Calculations on orthorhombic La₃SiN₄F (Pnma) with HSE06 yield a computed minimum direct band gap of 3.14 eV and a computed SOC-corrected band gap of 3.03 eV.
With HSE06, we obtain for Co on Hf's site in amorphous HfAl2O5 (remark: this method failed its lab check; a learned potential made the glass; often metastable) a std. dev. of the -2/-3 charge transition level (above VBM, over sites) of 0.20 eV.
With r2SCAN, we obtain for hexagonal Ba₂CuAgSb₂ (P-6m2) (-1% [11-20] uniaxial strain) a lattice constant c of 9.460 Å, a crystallographic density Dx of 6.254 g/cc, an average nearest-neighbour interatomic distance of 3.012 Å, a minimum distance from Ag to its nearest neighbors of 2.726 Å, a distance from silver to the furthest atom in its first coordination sphere of 2.735 Å and an average lateral strain of 0.273 %.
With r2SCAN, we obtain for an Al–F defect pair (AlHf–FO) in ordered Hf₀.₅Zr₀.₅O₂ (Pc) (compositionally ordered alloy) an E_rel (lowest found at r = 3.55 Å, q = 0, zero at the nearest pair) of 0.31 eV, an E_rel (lowest found at r = 3.74 Å, q = 0, zero at the nearest pair) of 0.42 eV, an E_rel (lowest found at r = 4.45 Å, q = 0, zero at the nearest pair) of 0.35 eV, an E_rel (lowest found at r = 4.74 Å, q = 0, zero at the nearest pair) of 0.45 eV, an E_rel (lowest found at r = 4.77 Å, q = 0, zero at the nearest pair) of 0.41 eV and an E_rel (lowest found at r = 4.81 Å, q = 0, zero at the nearest pair) of 0.49 eV.
Calculations on Ca2Mg6Zn (C2/m) with r2SCAN yield a free-carrier plasma frequency of 4.55 eV, a vF,rms of 6.56 ×10⁵ m/s, a resistivity–mean free path product (ρλ) of 16.5 ×10⁻¹⁶ Ω m², a min. plasma freq. of 4.03 eV, a maximum plasma frequency of 4.91 eV and an electrical resistivity times electron mean free path (ρ·λ) for transport along the best axis of 14.7 ×10⁻¹⁶ Ω m².
Calculations on S on the Zn site (SZn) in monoclinic Zn₃SeS₂ (Cc) (site 4a: 0.02 0.41 0.01) with HSE06 yield a (-2/-1) CTL above the VBM of 1.97 eV and a (-2/-1) CTL below the CBM of 1.01 eV.
With r2SCAN, we obtain for tetragonal Li₄Au₂ZnSn (P-4m2) a Li–Li nearest-neighbor distance of 2.64 Å, a shortest Li–Zn distance of 2.64 Å, a shortest Li–Au distance of 2.67 Å and a shortest Au–Sn distance of 2.81 Å.
With r2SCAN, we obtain for a trigonal ScAl₃Se₆(20-21) slab (P-31c) a specific surface energy of 0.4 J/m2.